{"formula": "Pt3Ru2IrO12", "sg": "Cmmm", "xc": "r2SCAN meta-GGA", "cell volume (Z = 2) [Å³]": 386.6, "volume per atom [Å³]": 10.74}
{"formula": "CaTa4O11", "sg": "No. 182", "xc": "HSEsol", "cell volume [Å³]": 402.6, "number of atoms in the cell": 32, "volume per atom [Å³]": 12.58}
{"formula": "MnFePt2Ni4", "sg": "No. 47", "xc": "DFT-LDA", "cell volume [Å³]": 93.54, "number of formula units Z": 1}
{"formula": "Rb2Ra2S2O", "sg": "No. 8", "xc": "PET-MAD-S 1.6 (machine-learned potential)", "cell volume (14 atoms) [Å³]": 532.9}
{"formula": "antiperovskite ErRh3C", "xc": "MACE-MPA-0 (machine-learned potential)", "cell volume (Z = 1) [Å³]": 71.19, "volume per atom [Å³]": 14.24}
{"formula": "BaTiO3", "sg": "Amm2", "xc": "PW91", "cell volume [Å³]": 133.7, "number of atoms in the cell": 10}
{"formula": "Y5Hf3N8", "sg": "No. 166", "xc": "r2SCAN meta-GGA", "cell volume (hexagonal axes) [Å³]": 637.0, "number of formula units Z": 3}
{"formula": "CsRbCa2As2", "sg": "No. 99", "xc": "PBEsol+D3(BJ)", "cell volume (6 atoms) [Å³]": 197.1}
{"formula": "CsNCO", "sg": "No. 160", "xc": "vdW-DF2", "cell volume (hexagonal axes, Z = 3) [Å³]": 330.9}
{"formula": "Sc3RuRh2Ga3", "sg": "No. 189", "xc": "DFT (PBEsol)", "cell volume (9 atoms) [Å³]": 144.8, "volume per atom [Å³]": 16.09}
{"formula": "SnSiO4", "sg": "No. 5", "xc": "PBE+D3(BJ)", "cell volume (24 atoms) [Å³]": 418.1}
{"formula": "WCoCuAl", "sg": "No. 99", "xc": "DFT (PBEsol)", "cell volume [Å³]": 50.05, "number of atoms in the cell": 4}
{"formula": "Pb4SnS4Se", "sg": "No. 107", "xc": "DFT (PBE)", "cell volume [Å³]": 550.1, "number of formula units Z": 2, "volume per atom [Å³]": 27.50}
{"formula": "HfNi4", "sg": "No. 87", "xc": "DFT (PBEsol)", "cell volume [Å³]": 121.5, "number of formula units Z": 2, "volume per atom [Å³]": 12.15}
{"formula": "Mg2ZnAl", "sg": "No. 194", "xc": "r2SCAN meta-GGA", "cell volume [Å³]": 151.2, "number of formula units Z": 2, "volume per atom [Å³]": 18.90}
{"formula": "LiIO4", "sg": "P2/c", "xc": "r2SCAN meta-GGA", "cell volume [Å³]": 133.6, "number of atoms in the cell": 12}
{"formula": "Ta4NbFe", "sg": "No. 12", "xc": "HSE12s", "remark": "doubtful", "cell volume (Z = 2) [Å³]": 210.0}
{"formula": "Zr2Be2SiB", "sg": "P-62m", "xc": "r2SCAN meta-GGA", "cell volume [Å³]": 237.6, "number of formula units Z": 3, "volume per atom [Å³]": 13.20}
{"formula": "WRu2Ni", "sg": "No. 123", "xc": "DFT (PBEsol)", "cell volume [Å³]": 52.62, "number of atoms in the cell": 4}
{"formula": "Y2Cr2Si3", "sg": "No. 12", "xc": "DFT (PBEsol)", "cell volume [Å³]": 258.7, "number of formula units Z": 2}
{"formula": "Ca2MnO4", "sg": "I4/mmm", "xc": "r²SCAN+U+rVV10", "cell volume (Z = 2) [Å³]": 159.6}
{"formula": "Pd5PbAs", "sg": "No. 123", "xc": "r2SCAN meta-GGA", "cell volume (7 atoms) [Å³]": 117.8, "volume per atom [Å³]": 16.83}
{"formula": "SbSe2", "sg": "No. 12", "xc": "HSE06+D3", "cell volume [Å³]": 659.0, "number of atoms in the cell": 24, "volume per atom [Å³]": 27.46}
{"formula": "HfGe", "sg": "Cmcm", "xc": "r2SCAN meta-GGA", "cell volume (Z = 4) [Å³]": 144.9}